Calculated properties

crystal & symmetry & system & method & remark & result & expt. \\
\hline
Co1 Ga1 Ni3 & #166 & - & r2SCAN meta-GGA & - & net spin moment 0.5 μB per atom & - \\
Si4 Y3 Zn2 & #12 & - & r2SCAN meta-GGA & - & lightness in the CIE L*a*b* color space 79; color coordinate a* -1; b* value 6; chroma (C*$_{ab}$) 7 & - \\
As1 F5 Zn1 & #15 & point defect F$_{i}$ & HSE06 hybrid DFT & - & (+/-) CTL above the VBM 3.08 eV; (+/-) CTL below the CBM 3.46 eV & - \\
S5 Sn1 Sr2 & #18 & - & r2SCAN with spin–orbit coupling & - & r2SCAN E$_{g}$ w/ SOC 1.36 eV & S5 Sn1 Sr2 (monoclinic): band gap 2.38 eV \\
chalcopyrite AgFeSe$_{2}$ & - & - & LAK & - & spin moment at the Fe site 3.63 μB & - \\
Re1 Ru3 & #194 & - & r2SCAN meta-GGA & doubtful & electronic density of states near the Fermi level (within about 0.2 eV) 0.632 states/eV per atom & - \\
Cl6 Cs2 Cu1 Ni1 & #139 & - & r2SCAN+U+rVV10 shifted to the HSE06 gap & - & theoretical energy difference ΔE (absorption onset minus band gap) 0.33 eV; absorption threshold for vertical transitions at α = 10 μm⁻¹ 2.75 eV; absorption coefficient at 589 nm from direct transitions 0.00 per μm; ideal solar cell efficiency for a 0.5 μm thick absorber with direct absorption only 7.8 % & - \\
ScZrPt2 & Cmcm & - & r2SCAN meta-GGA & - & Fermi-level DOS including spin-orbit effects 0.51 per eV per atom; cohesive energy including spin-orbit coupling 6.19 eV/atom & - \\
Ag1 Br3 K2 & #62 & - & r2SCAN+rVV10 & - & theoretical E$_{g}$ (direct) 3.17 eV & - \\
N2 Sb1 Te2 & #12 & - & r2SCAN+rVV10 & - & optical absorption per unit volume of a small spherical particle in water between 400 and 700 nm 6.5 μm²/μm³; optical absorption per unit volume of a small spherical particle in water between 700 and 1350 nm 4.3 μm²/μm³ & - \\
HfNb2Al & P4/mmm & - & PBEsol+DMFT & - & largest paramagnetic-state d-shell local moment at long times 0.137 μB; highest instantaneous on-site magnetic moment of the d electrons 1.766 μB; quasiparticle mass renormalisation 1.097 & - \\
NbVO4 & P21/c & - & r2SCAN+U & - & square root of the a-axis mean-square displacement of Nb at 298 K 0.064 Å; root mean square displacement (RMSD) of Nb along the crystallographic b axis at 298 K 0.057 Å; rms thermal displacement of Nb atoms parallel to c at 298 K 0.059 Å; square root of the a-axis mean-square displacement of V at 298 K 0.059 Å; root mean square displacement (RMSD) of V along the crystallographic b axis at 298 K 0.066 Å; rms thermal displacement of V atoms parallel to c at 298 K 0.059 Å & - \\
Pd1 Ra4 & #10 & - & r2SCAN+rVV10 & - & R at λ = 450 nm 56 %; R at λ = 550 nm 59 %; R at λ = 633 nm 57 %; R at λ = 650 nm 57 % & - \\
amorphous Zn$_{0.65}$Sn$_{0.22}$Al$_{0.13}$O$_{1.29}$ & - & - & r2SCAN with HSE06's shift & a learned potential made the glass & real part of the refractive index at 633 nm 1.992 & - \\
Ag1 F6 Na1 & #148 & [1$\bar{1}$00] axis strained uniaxially by -1% & M05-2X & - & theoretical E$_{g}$^dir 7.278 eV & - \\
cubic ZnTe (110)/tetragonal CuInSe$_{2}$ (110) & - & - & r2SCAN+rVV10 & - & work of separation 0.97 J m-2; shortest interatomic distance across the interface 2.42 Å; interface dipole Δ -0.16 eV & - \\
Cu1 Gd2 Na1 S4 & #63 & - & HSE06 hybrid DFT & - & theoretical bandgap energy 1.9 eV & - \\
Bi1 Gd1 I2 O2 & #99 & - & r2SCAN+rVV10 & - & gadolinium electric field gradient (V$_{zz}$) 14.5 ×10²¹ V/m²; Gd quadrupolar asymmetry parameter η$_{Q}$ 0.00; absolute value of the nuclear quadrupole coupling constant of gadolinium 446 MHz; highest-frequency Gd NQR line 223 MHz; bismuth electric field gradient (V$_{zz}$) -8.43 ×10²¹ V/m²; Bi quadrupolar asymmetry parameter η$_{Q}$ 0.00 & - \\
MgZrMo & P4/nmm & - & r2SCAN meta-GGA & - & plasma energy ħω_p 4.56 eV; √⟨v_F²⟩ 4.54 ×10⁵ m/s; ρλ 11.8 ×10⁻¹⁶ Ω m²; minimum unscreened plasma frequency 2.70 eV; highest plasma frequency ω$_{p}$ in any direction 5.25 eV; ρλ along the most favorable axis 8.77 ×10⁻¹⁶ Ω m² & - \\
CuCrTe2 & R-3m & - & PBEsol+DMFT & - & theoretical bandgap energy 0.0 eV & - \\
Ag1 Ga1 Se1 Te1(11$\bar{1}$) slab & #9 & outermost layer Ag, subsurface Se, from the bulk band edges & r2SCAN+rVV10 & - & E$_{vac}$ − E$_{VBM}$ 5.2 eV & - \\
Sr2La & P4/nmm & spin-orbit: if heavy & r2SCAN with the coupling to phonons & - & electronic heat capacity coefficient calculated with r2SCAN, after any correction for spin-orbit interaction 13.54 mJ/(mol K²) & - \\
ν-DyBO3 & P-1 & at 600 K & r2SCAN meta-GGA & - & κ$_{L}$ ∥ a (within one 100 nm grain) 1.8 W m-1 K-1; lattice thermal conductivity κ$_{L}$ of an individual 100 nm crystallite along the b axis 1.7 W m-1 K-1; intragranular κ$_{lat}$ along the c axis (grain size 100 nm) 1.8 W m-1 K-1 & - \\
ordered Ta$_{0.5}$Nb$_{0.5}$C & #166 & - & DFT (PBEsol) & - & bulk modulus 333 GPa & - \\